DFT results

Crystal; Symmetry; System; Functional; Remark; Result
Ga2Al2As3Sb; C2; -2% biaxial strain in the (001) plane; hybrid DFT (HSE06); -; calculated band-gap energy 1.50 eV
orthorhombic GaCrSe3; Pnma, No. 62; -; r2SCAN and PBEsol+U; -; max. polar LO freq. 297 cm^-1
monoclinic LiBaGdS3; C2/m, No. 12; -; DFT (r2SCAN); -; "electron effective mass along b 0.34 m₀; m_e* along c 0.43 m₀; conduction-band effective mass along the bc-plane normal 0.90 m₀"
hexagonal Ni2HfSb(10-12) surface; P63/mmc, No. 194; spin-unpolarized; DFT (r2SCAN); -; WF 4.01 eV
C12H12CdI2N6; P-1; (010) surface, ending in H over C and NH2; r2SCAN+rVV10; -; "cleavage energy 15.7 meV/Å^2; average surface stress (f_xx + f_yy)/2 (positive in tension) 0.1 N/m"
GaP(001)/ScAs interface; -; -; r2SCAN with HSE06 band edges; "this method failed a lab check: a barrier's change between two contacts on one III–V crystal; this method failed a lab check: a barrier's change between two nitrides or other such compounds on Si or Ge"; "electron barrier height 1.07 eV; hole barrier height 1.16 eV"
rhombohedral TlYSe2; R-3m, No. 166; -; r2SCAN+rVV10; -; "√⟨u²⟩ per Cartesian component for Tl at 0 K 0.045 angstrom; √⟨u²⟩ per Cartesian component for Y at 0 K 0.041 angstrom; √⟨u²⟩ per Cartesian component for Se at 0 K 0.044 angstrom"
triclinic Ca5Co3Si4O16; P-1, No. 2; -; hybrid DFT (HSE06); -; calculated band-gap energy 4.58 eV
monoclinic Ni4Au2Ag3; C2/m, No. 12; -; DFT (r2SCAN); -; mean Ni-site bond distance (CN = 12) 2.720 angstrom
BaO(100)/SnO2(100) heterojunction, lattice match 2; -; -; r2SCAN+rVV10 with HSE06 band edges; -; "valence band offset ΔE_v (positive if lower in SnO2) 2.84 eV; conduction band offset ΔE_c (positive if lower in SnO2) 3.21 eV"
Ti4O5(100) on Ru(10-10); -; -; r2SCAN+rVV10; -; "work of interfacial separation 3.88 J m⁻²; shortest interfacial contact distance 2.08 angstrom; ΔΦ (Ti4O5 relative to Ru) -2.33 eV"
amorphous Hf17.8Al9.1Ti8O65.2; -; -; r2SCAN+rVV10; a learned potential made the glass; "minimum thermal conductivity at 300 K (Cahill-Pohl model) 1.0 W/mK; Cahill-Pohl minimum thermal conductivity at high temperature 1.2 W/mK; longitudinal sound velocity v_l 5.28 km s⁻¹; transverse sound velocity v_t 2.77 km s⁻¹"
tetragonal TaIr2Cu; I4/mmm, No. 139; ε_biax = -1.6% in the (001) plane; DFT (PBEsol); -; lowest zone-center optical phonon frequency (negative if imaginary) 133.3 cm^-1
YRh2Al3; P6/mmm; -; DFT (r2SCAN); -; (ρλ)_max (worst transport axis) 16.2 ×10⁻¹⁶ Ω m²
orthorhombic CrNiP; Pnma, No. 62; -; DFT (r2SCAN); -; "average QTAIM atomic volume of Cr 9.9 Å³; average QTAIM atomic volume of Ni 10.6 Å³; average QTAIM atomic volume of P 15.0 Å³"
TiTe2/monolayer PbI2 contact; -; -; r2SCAN+rVV10; -; "unrelaxed interfacial cleavage energy 0.189 J m⁻²; vertical separation d_z at the interface 3.72 angstrom; work function Φ of the contact 5.03 eV; E_vac(with sheet) − E_vac(without sheet) -0.101 eV"
Cs2AgRhCl6; P-3m1; +2% biaxial strain in the (10-10) plane, other dimensions held; GLLB-SC; -; calculated lowest direct bandgap 2.925 eV
crystalline AlNb/ZrO2; -; -; DFT (r2SCAN); a learned potential made the glass; "workfunction of the detached gate metal 4.101 eV; work of separation with slabs frozen at the interface geometry 2.861 J m⁻²"
tetragonal NbMoO4(1 0 0) surface; I-4m2, No. 119; 4.0 Å thick film; DFT (PBEsol); -; density of states N(E) averaged over approximately E_F ± 0.2 eV 0.543 states/eV per atom
Mg2Ga5; I4/mmm; -; DFT (PBEsol); -; "smallest principal value of the phonon-limited resistivity tensor at 300 K 13.71 μΩ·cm; maximum-to-minimum directional resistivity ratio 2.14; phonon-limited electrical resistivity at 77 K from the Ziman formula 2.94 μΩ·cm; relative temperature coefficient of the electron-phonon resistivity, d(ln ρ)/dT, at 300 K 0.356 % per K; τ_Drude(300 K) 11.5 fs; PBEsol plasma energy 5.04 eV"
hexagonal Zr4AlSiC2; P-6m2, No. 187; in the Zr4GaSiC2 lattice; MS2; -; calculated band-gap energy 0.00 eV
Mo2RhB2; Immm; -; DFT (r2SCAN); -; "11 component of the elastic stiffness tensor in Voigt notation 519 GPa; 12 component of the elastic stiffness tensor in Voigt notation 217 GPa; 13 component of the elastic stiffness tensor in Voigt notation 238 GPa; 22 component of the elastic stiffness tensor in Voigt notation 581 GPa; 23 component of the elastic stiffness tensor in Voigt notation 130 GPa; 33 component of the elastic stiffness tensor in Voigt notation 526 GPa"
trigonal MoAl5; P321, No. 150; -; DFT (r2SCAN); -; "average QTAIM atomic volume of Mo 25.2 Å³; average QTAIM atomic volume of Al 13.1 Å³"
monoclinic ordered K1.5Na0.5UTe3; C2/m, No. 12; -; r2SCAN+rVV10; -; "distance between the nearest uranium and tellurium atoms 3.07 angstrom; distance between the nearest sodium and tellurium atoms 3.24 angstrom; distance between the nearest potassium and tellurium atoms 3.41 angstrom"
trigonal NaNpMoO6; P-31c, No. 163; -; DFT (r2SCAN); -; atomic volume 14.0 Å³/atom
trigonal Ba3Ga2HfO8; P-3m1, No. 164; -; DFT (r2SCAN); -; "slope of E_g versus pressure 59.1 meV/GPa; calculated volumetric deformation potential of the energy gap -6.31 eV; calculated direct band gap deformation potential ∂E_g,dir/∂ln V -5.86 eV; bulk modulus B 107 GPa"
hexagonal SrZnSi; P63/mmc, No. 194; free holes; r2SCAN+SOC; The undoped crystal's own electrons and holes change the coefficient by 10 μV/K or more up to 10²⁰ per cm³ at 300 K, up to 10²⁰ at 600 K and up to 10²¹ at 900 K, and the second set's often at heavier doping and lower temperature too. Those values, of which some even have their sign reversed, hang on the overlap, and on giving electrons and holes the same relaxation time. r2SCAN can close a real gap. HSE06 gives these bands no gap; "S (600 K, doping 1e+18 cm⁻³) -11 uV/K; S (600 K, doping 1e+21 cm⁻³) 26 uV/K"
Ge(111)/Ti2Pd3 interface; -; -; DFT (r2SCAN); -; specific interfacial energy -0.02 J m⁻²
monoclinic YAg2BiS4; P2/m, No. 10; -; hybrid DFT (HSE06); -; calculated band-gap energy 1.34 eV
tetragonal BaAu2Ga6; P4/mmm, No. 123; -; DFT (r2SCAN); -; "EFG tensor eigenvalue V_zz for Ba 3.15 ×10²¹ V/m²; quadrupole asymmetry parameter for barium 0.00; magnitude of the Ba quadrupole coupling constant 17.9 MHz; highest Ba NQR frequency 8.97 MHz"
(Gd0.375La0.625)2CuO4; I4/mmm, No. 139; configurationally random alloy; hybrid DFT (HSE06); -; calculated band-gap energy 2.30 eV
triclinic C18H16Cl2N2O10; P-1, No. 2; -; r2SCAN+rVV10; -; electron band mass 6.10 m₀